We ran PET-OMAD-S (machine-learned potential) on MgScAu2 in P63/mmc and found that its ΔHf is -0.72 eV atom⁻¹.

When IrSbTe in #198 (+2% biaxial strain in the (111) plane, other dimensions held) is calculated with r²SCAN, the electron effective mass m* is 0.87 m_0.

When Sc₂Pd₉In in #123 is calculated with r²SCAN, the interband imaginary permittivity ε″ at 3 eV is 12 and the interband imaginary permittivity ε″ at 5 eV is 6.6.

When holes in PdSe in P42/m is calculated with r2SCAN+SOC (remark: The undoped crystal's own electrons and holes change the coefficient by 10 μV/K or more up to 10²⁰ per cm³ at 300 K, up to 10²¹ at 600 K and up to 10²¹ at 900 K, and the second set's often at heavier doping and lower temperature too. Those values, of which some even have their sign reversed, hang on the overlap, and on giving electrons and holes the same relaxation time. r2SCAN can close a real gap. HSE06 gives these bands a gap of 0.29 eV), the Seebeck coefficient at 900 K and a carrier concentration of 1e+18 cm⁻³ is -38 uV/K, the Seebeck coefficient at 900 K and a carrier concentration of 1e+19 cm⁻³ is -36 uV/K, the Seebeck coefficient at 900 K and a carrier concentration of 1e+20 cm⁻³ is -15 uV/K and the Seebeck coefficient at 900 K and a carrier concentration of 1e+21 cm⁻³ is 87 uV/K.

We ran r²SCAN on the (100) face of K₂CdSiTe₄ in #121 (8.5 Å film) and found that its surface ionization potential (IP) is 5.59 eV.

We ran r²SCAN on In₇Sn₄Bi in #12 and found that its calculated band-gap energy is 0.00 eV.

We ran PBE0 on Ba₇Ca₂Si₁₂O₁₅(CN₂)₆N₈ in #1 and found that its calculated band-gap energy is 5.77 eV.

We ran r2SCAN+rVV10 on the (100) face of gold(I) iodide (AuI) in #138 (terminated by a half-occupied layer of Au over I, from the bulk band edges) and found that its surface EA is 3.83 eV.

We ran r²SCAN on Ag₂ScInS₄ in #82 and found that its electron effective mass m* is 0.39 m_0.

We ran r²SCAN on KNa₃(SeO₃)₂ in #147 and found that its atomic volume is 15.7 Å³/atom.

When Sr3Ag4Sn4 in Immm is calculated with r²SCAN, the mean Bader charge on strontium atoms is 1.42 e, the mean Bader charge on silver atoms is -0.57 e and the mean Bader charge on tin atoms is -0.50 e.

We ran r2SCAN+rVV10 on K₄Na₂BiP in #187 and found that its electron effective mass m* is 0.14 m_0.

We ran r²SCAN on Ba₂InGa₂ in #15 and found that its real part ε1 of the complex permittivity for 633 nm light is -2.2 and its ε2 at 633 nm is 17.

We ran PET-OMat-S (machine-learned potential) on AuInTe₄ in #12 (+1.5% biaxial strain in the (001) plane) and found that its atomic volume is 31.4 Å³/atom.

We ran BLYP on CsPbI2Br in Pnma and found that its lattice parameter a is 9.335 Å, its unit-cell edge length b is 12.123 Å and its c is 9.011 Å.

We ran r2SCAN with HSE06 band edges on a Se-on-O antisite defect in La₂SiO₄Se in #57 (site 8e at 0.45 0.23 0.62, in the growth that favours it most) (remark: further charges may be stable) and found that its defect formation energy at the valence band maximum (q = +2) is 1.86 eV, its defect formation energy at the valence band maximum (q = +1) is 2.04 eV, its defect formation energy at the valence band maximum (q = 0) is 2.71 eV and its defect formation energy at the valence band maximum (q = -2) is 9.92 eV.

We ran HSE06 on Ge on the Ga site (site 3 of 5) in Rh₃Ga₅ in #2 (1 in 20) and found that its ΔE_sub is 0.50 eV.

We ran r²SCAN on Zr6Co16Al7 in Fm-3m and found that its number of electrons in occupied 4d states per Zr atom is 3.1, its normalized first moment of the occupied Zr 4d projected density of states about EF is -2.09 eV, its number of electrons in occupied 3d states per Co atom is 7.9, its normalized first moment of the occupied Co 3d projected density of states about EF is -2.05 eV, its number of electrons in occupied 3p states per Al atom is 2.6 and its normalized first moment of the occupied Al 3p projected density of states about EF is -3.24 eV.

We ran AMSET without the carriers' screening of phonons (r2SCAN's bands fitted to HSE06's, with spin-orbit coupling) on sphalerite-type cadmium telluride and found that its μe (AMSET, 600 K) is 243 cm²/Vs, its AMSET power factor at 600 K and optimal electron doping is 4.4 μW/(cm K²), its AMSET-predicted Seebeck coefficient α at 600 K for 10¹⁹ cm⁻³ electron doping is -127 uV/K, its zT_max (n-type, 600 K, assumed κ_lat) is 0.22, its second-best-axis μn at 600 K computed with AMSET is 243 cm²/Vs and its electron POP scattering rate at 600 K (undoped crystal) is 60.2 per ps.

When Pd₅InAs in #123 is calculated with r²SCAN, the resistivity ρa at T = 300 K is 15 μΩ cm and the resistivity parallel to c at 300 K is 9.8 μΩ cm.

When C13H19NO4 in P21 is calculated with r2SCAN+rVV10, the ΔE_hull is 179 meV per atom, the cohesive energy of the solid is 4.62 eV atom⁻¹ and the crystal density is 1.43 g cm⁻³.

When CdMnGa₄S₈ in #81 is calculated with r2SCAN shifted to the HSE06 gap, the real part of the refractive index at 589 nm with the electric field perpendicular to c is 2.39 and the c-axis refractive index at 589 nm is 2.37.

When Cs₂Yb₂SbP in #99 is calculated with r2SCAN+rVV10, the ⟨V_Bader⟩(Cs) is 42.3 Å³, the ⟨V_Bader⟩(Yb) is 20.1 Å³, the ⟨V_Bader⟩(Sb) is 54.2 Å³ and the ⟨V_Bader⟩(P) is 44.8 Å³.

We ran MS1 on the (110) face of Ti₅Pd in #123 (4.1 Å film) (remark: doubtful: it includes the strain energy of another functional's geometry) and found that its E_surf is 1.79 J/m^2.